Simulation summary

V-Be compound VBe$_{12}$ (#139) by r²SCAN -> percent change of axes for 1 percent of volume (a) 0.32, percent change of axes for 1 percent of volume (c) 0.35
BiMg$_{2}$VO$_{6}$ (bismuth magnesium vanadium oxide) (#63) by r²SCAN -> percent change of axes for 1 percent of volume (a) 0.25, percent change of axes for 1 percent of volume (b) 0.54, percent change of axes for 1 percent of volume (c) 0.21
tetragonal perovskite HfSrO$_{3}$ by r²SCAN -> percent change of axes for 1 percent of volume (a) 0.38, percent change of axes for 1 percent of volume (c) 0.23
ZnInAlO$_{4}$ (zinc indium aluminum oxide) (#63) by r²SCAN -> percent change of axes for 1 percent of volume (a) 0.47, percent change of axes for 1 percent of volume (b) 0.28, percent change of axes for 1 percent of volume (c) 0.25